IrNbO6Pb2 (Fm-3m, #225) was studied in DFT-HSE06, where its calculated minimum direct band gap equals 2.086 eV.
AgF (Pm-3m) was studied in HSE06 + spin-orbit coupling, where its intrinsic electrical conductivity divided by the relaxation time at 900 K equals 0.010 ×10¹⁸ per Ω m s.
The C(O)–Zr(Al) pair in α-Al2O3 (R-3c, #167) was studied in DFT-r2SCAN (remark: C_O–Zr_Al(-2) is lower with its parts further apart; C_O–Zr_Al(-2) has rearranged away from the named sites; the host may rearrange around C_O–Zr_Al(-2)), where its binding energy of the complex ((C(O)-Zr(Al))′′ from C(O)′′ + Zr(Al)×, energy cost of separating the pair) equals 0.77 eV.
Within r2SCAN+rVV10, Rb2Te2 (Pbam) is found to have a calculated E_gap of 0.68 eV.
Within r2SCAN with HSE06 band edges, the V(Rb) defect in O4Rb2TbY (P-3m1, #164) (remark: further charges may be stable) is found to have a no-phonon line energy for electron trapping by the defect in charge state 0 of 4.49 eV, a lattice relaxation energy for electron capture by the 0 charge state of 0.96 eV, a mean phonon energy ħω for electron capture at q = 0 of 45 meV, a lower limit on the Huang–Rhys factor for electron capture by a center of charge 0 of 21.4, a classical CC-diagram barrier to nonradiative electron trapping by a defect of charge 0 of 3.25 eV and a luminescence band maximum for radiative capture of an electron by the defect with charge 0 of 3.53 eV.
AlGeSiTe (P-3m1, #164) was studied in r2SCAN+rVV10, where its net spin moment equals 0.00 Bohr magnetons per atom.
The (100) surface of AlMg2Rh2 (P4/mbm, #127) (6.3 Å thick) was studied in DFT-PBEsol, where its electron work function equals 3.87 eV.
Within GFN1-xTB (tight binding), 3R-S2W (+3.6% uniaxial deformation along [11-20]) (remark: doubtful: it relaxed to a cell whose proportions differ from the given one's by over 8%) is found to have a calculated minimum direct band gap of 1.821 eV. In the lab, unstrained S2W (3R, R3m) shows a smallest direct gap of 2.06 eV (77 K, A exciton transition energy, exciton binding not added).
Within r2SCAN+D3(BJ), the (100) surface of MgCu2GeSe4 (I-42m) (5.7 Å film) is found to have a calculated E_gap of 2.00 eV.
TiTe (Pnma) was studied in DFT-r2SCAN, where its B/G ratio equals 1.12, its compressional wave velocity equals 4.17 km s⁻¹, its S-wave velocity VS equals 2.66 km s⁻¹, its Debye sound velocity vD equals 2.93 km s⁻¹, its Debye temperature TD equals 309 K and its minimum lattice thermal conductivity κ_min equals 0.66 W/m·K.
La4RuSn3 (Pmm2, #25) was studied in DFT-r2SCAN, where its total spin magnetic moment with spin-orbit coupling equals 0.77 μB per formula unit.
Within DFT-HSE06, hole carriers in F6HoNaRb2 (I4/m, #87) (remark: The holes are so heavy that they may hop rather than move in bands, which the calculation assumes) is found to have a 600 K Seebeck coefficient when doped to 1e+18 carriers per cubic centimeter of 890 uV/K, a 600 K Seebeck coefficient when doped to 1e+19 carriers per cubic centimeter of 692 uV/K, a 600 K Seebeck coefficient when doped to 1e+20 carriers per cubic centimeter of 493 uV/K and a 600 K Seebeck coefficient when doped to 1e+21 carriers per cubic centimeter of 295 uV/K.